Simulation summary

With r2SCAN+rVV10, we obtain for the SrS (100)/MgO (100) interface a work of separation of 0.404 J/m², a minimum interfacial distance of 2.92 Å and a dipole-induced potential shift at the interface of -0.385 eV.

With r2SCAN+rVV10, we obtain for P21 Te2O5(100) on P63/mmc BN(0001) a work of separation of 0.20 J/m², a minimum interfacial distance of 2.51 Å and a dipole-induced potential shift at the interface of 0.55 eV.

Calculations on P63mc AlN(11-20) on P-3m1 La2O3(01-11) with r2SCAN+rVV10 yield a work of separation of 2.28 J/m², a minimum interfacial distance of 1.83 Å and a dipole-induced potential shift at the interface of 2.06 eV.

Calculations on the SiS2 (010)/CuInTe2 (001) interface with r2SCAN+rVV10 yield a work of separation of 0.10 J/m², a minimum interfacial distance of 3.53 Å and a dipole-induced potential shift at the interface of -0.04 eV.

Calculations on the MgO (100)/cubic GeTe (100) interface, lattice match 2 with r2SCAN+rVV10 yield a work of separation of 0.403 J/m², a minimum interfacial distance of 3.19 Å and a dipole-induced potential shift at the interface of -0.193 eV.

With r2SCAN+rVV10, we obtain for P63/mmc MnBi(10-10) on Pa-3 CuS2(110) a work of separation of 1.74 J/m², a minimum interfacial distance of 2.25 Å and a contact potential of -1.02 eV.

Calculations on F-43m ZnS(111)A on R-3m NaHoS2(0001), fit 3 with r2SCAN+rVV10 yield a work of separation of 0.891 J/m², a minimum interfacial distance of 2.49 Å and a dipole-induced potential shift at the interface of 3.01 eV.

Calculations on the SrCl2 (110)/ZrS3 (001) interface with r2SCAN+rVV10 yield a work of separation of 0.301 J/m², a minimum interfacial distance of 3.26 Å and a dipole-induced potential shift at the interface of 0.0259 eV.

With r2SCAN+rVV10, we obtain for the SiS2 (100)/AgI (111)B interface a work of separation of 0.109 J/m², a minimum interfacial distance of 2.66 Å and a dipole-induced potential shift at the interface of -0.984 eV.

With r2SCAN+rVV10, we obtain for the Ir (111)/ZrW2 (111) interface a work of separation of 6.52 J/m², a minimum interfacial distance of 2.68 Å and a contact potential of 0.572 eV.

With r2SCAN+rVV10, we obtain for the TiSi2 (010) [Cmcm]/Ir (100) interface, lattice match 3 a work of separation of 5.44 J/m², a minimum interfacial distance of 2.29 Å and a contact potential of -0.450 eV.

With r2SCAN+rVV10, we obtain for the Ti5Se4 (110)/Au (110) interface a work of separation of 1.32 J/m², a minimum interfacial distance of 2.67 Å and a contact potential of -1.42 eV.

With r2SCAN+rVV10, we obtain for P213 RhSi(110) on F-43m GaN(110) (remark: this method failed a lab check: work of separation) a work of separation of 2.71 J/m².

Calculations on the Sb (0001)/CdP2 (100) interface with r2SCAN+rVV10 (remark: this method failed a lab check: work of separation) yield a work of separation of 0.48 J/m².

With r2SCAN+rVV10, we obtain for Pm-3m BaNbO3(100) on Im-3m W(100) a work of separation of 3.18 J/m², a minimum interfacial distance of 2.12 Å and a contact potential of -2.21 eV.

Calculations on the HfSe2 (0001)/In2Si2O7 (110) interface with r2SCAN+rVV10 yield a work of separation of 0.376 J/m², a minimum interfacial distance of 2.92 Å and a dipole-induced potential shift at the interface of -0.743 eV.

With r2SCAN+rVV10, we obtain for the FeRh (110)/Sc2Te3 (001) interface (remark: this method failed a lab check: work of separation) a work of separation of 1.45 J/m².

With r2SCAN+rVV10, we obtain for the YSb (100)/K2PdCl6 (100) interface (remark: this method failed a lab check: work of separation) a work of separation of 0.347 J/m².

Calculations on the Pd (111)/rhombohedral Al2O3 (0001) interface with r2SCAN+rVV10 (remark: this method failed a lab check: work of separation) yield a work of separation of 1.62 J/m².

With r2SCAN+rVV10, we obtain for the NiSi2 (111)/CrB (111) interface a work of separation of 3.01 J/m², a minimum interfacial distance of 2.01 Å and a contact potential of -0.49 eV.

Calculations on the BP (110)/rhombohedral LaAlO3 (10-14) interface with r2SCAN+rVV10 yield a work of separation of 1.84 J/m², a minimum interfacial distance of 1.49 Å and a dipole-induced potential shift at the interface of 1.74 eV.

With r2SCAN+rVV10, we obtain for the NiSi2 (111)/Ca3VN3 (010) interface (remark: this method failed a lab check: work of separation) a work of separation of 1.52 J/m².

Calculations on Pnma Ca2Si(011) on Ia-3 Y2O3(110) with r2SCAN+rVV10 yield a work of separation of 1.38 J/m², a minimum interfacial distance of 2.21 Å and a dipole-induced potential shift at the interface of 1.24 eV.

Calculations on Pcca BiGaO3(001) on Pnma Sb2S3(100) with r2SCAN+rVV10 yield a work of separation of 0.31 J/m², a minimum interfacial distance of 2.27 Å and a dipole-induced potential shift at the interface of -0.22 eV.

Calculations on the cubic ZnS (110)/ScAuSn (110) interface with r2SCAN+rVV10 yield a work of separation of 1.03 J/m², a minimum interfacial distance of 2.48 Å and a dipole-induced potential shift at the interface of 0.67 eV.

With r2SCAN+rVV10, we obtain for Co (0001) on a MgSiN2 (100) substrate (remark: this method failed its lab check) a work of separation of 2.15 J/m², a work of adhesion (lesser of the work of separation and twice the metal surface energy) of 2.15 J/m² and a contact angle θ of 99 degrees.

With r2SCAN+rVV10, we obtain for the Rh2P (100)/BaO (100) interface, lattice match 2 (remark: this method failed a lab check: work of separation) a work of separation of 1.23 J/m².

With r2SCAN+rVV10, we obtain for P42/n Hf3Ge(100) on P4/nmm SnO(001) (remark: this method failed a lab check: work of separation) a work of separation of 1.68 J/m².

With r2SCAN+rVV10, we obtain for the LaS (100)/Pt2Te3 (0001) interface a work of separation of 1.01 J/m², a minimum interfacial distance of 3.21 Å and a contact potential of -2.66 eV.

Calculations on the LaRu2 (100)/MnGa (001) interface with r2SCAN+rVV10 yield a work of separation of 3.87 J/m², a minimum interfacial distance of 2.53 Å and a contact potential of -0.993 eV.

Calculations on the K2S (110)/Cr2O3 (01-12) interface with r2SCAN+rVV10 yield a work of separation of 0.702 J/m², a minimum interfacial distance of 2.46 Å and a dipole-induced potential shift at the interface of -1.55 eV.

Calculations on the Lu2SiO5 (20-1)/BP (110) interface with r2SCAN+rVV10 yield a work of separation of 1.22 J/m², a minimum interfacial distance of 1.48 Å and a dipole-induced potential shift at the interface of -1.96 eV.